Computed values

Formula	Symmetry	Functional	Result
silver cadmium selenide Ag2CdSe4	#88	r²SCAN+SOC	cell volume 647.5 Å³; number of formula units Z 4; volume per atom 23.13 Å³
intermetallic Y2ScZn3	#123	DFT (r2SCAN)	cell volume 127.3 Å³; number of atoms in the cell 6; volume per atom 21.21 Å³